With r2SCAN, we obtain for BaAuSn in Imm2 a volume of the conventional unit cell (12 atoms) of 352.6 Å³.

With BEEF-vdW, we obtain for cubic Ba2NbSnO6 in Fm-3m, #225 a volume of the conventional unit cell (Z = 4) of 618.5 Å³.

With PET-OMat-S (machine-learned potential), we obtain for trigonal CrZrWN3 in P3m1, #156 a volume of the conventional unit cell (Z = 1) of 62.34 Å³.

Calculations on orthorhombic Cs2Li2RhO4 in Immm, #71 with PET-OMat-S (machine-learned potential) yield a volume of the conventional unit cell of 299.8 Å³ and a number of formula units Z of 2.

With MACE-MPA-0 (machine-learned potential), we obtain for trigonal Ga6N2P3As in P3m1, #156 a volume of the conventional unit cell (Z = 1) of 217.0 Å³ and a volume per atom of 18.08 Å³.

With PBE, we obtain for trigonal TlPd2S3 in P-3m1, #164 a volume of the conventional unit cell of 272.4 Å³ and a number of atoms in the cell of 12.

Calculations on tetragonal Cr3B2 in P4/mbm, #127 with r2SCAN yield a volume of the conventional unit cell of 88.90 Å³, a number of formula units Z of 2 and a volume per atom of 8.890 Å³.

With r2SCAN+U, we obtain for monoclinic Fe3CrO6 in Cc, #9 a volume of the conventional unit cell of 432.4 Å³, a number of atoms in the cell of 40 and a volume per atom of 10.81 Å³.